First-principles data

Si2GeSn [P-6m2] by DFT-PBEsol => unit-cell volume 191.2 Å³, number of atoms in the cell 8
BaAg2SiSe4 [I-42m] by DFT-PBEsol => unit-cell volume 403.6 Å³, number of formula units Z 2
In3AsS2 [Immm] by DFT-r2SCAN => unit-cell volume 270.0 Å³, number of atoms in the cell 12, volume per atom 22.50 Å³
AgAu3Br4 [P222] by vdW-DF-cx => unit-cell volume 205.9 Å³, number of formula units Z 1
K5AgPb3I12 [P1] by HSEsol => unit-cell volume (Z = 1) 960.5 Å³
InNbO4 [P2/c] by MACE-MPA-0 (machine-learned potential) => unit-cell volume (Z = 2) 151.7 Å³
TlHf2V3O12 [R-3c] by DFT-r2SCAN => unit-cell volume (hexagonal axes, Z = 6) 1824 Å³, volume per atom 16.89 Å³
InSnBi [I4mm] by PET-OMat-S (machine-learned potential) => unit-cell volume (6 atoms) 177.1 Å³, volume per atom 29.51 Å³
LaNiSi [I41md] by DFT-PBE => unit-cell volume 246.2 Å³, number of atoms in the cell 12
Ba2PtNiZn6 [Fm-3m] by DFT-r2SCAN => unit-cell volume 885.9 Å³, number of atoms in the cell 40
Zn3S2Se [P3m1] by DFT (LDA) => unit-cell volume 116.7 Å³, number of formula units Z 1
TiPdAgAl [F-43m] by DFT-r2SCAN => unit-cell volume (16 atoms) 250.1 Å³
CsV2O5 [P4/n] by r2SCAN+U => unit-cell volume (Z = 2) 326.6 Å³
Ti2CuAl [Pmmm] by DFT-PBEsol => unit-cell volume (8 atoms) 117.6 Å³
BaPt2Zn4 [P42/mnm] by DFT-PBEsol => unit-cell volume (Z = 2) 252.0 Å³
YCo(BO3)2 [P-31c] by r2SCAN+U => unit-cell volume (20 atoms) 195.2 Å³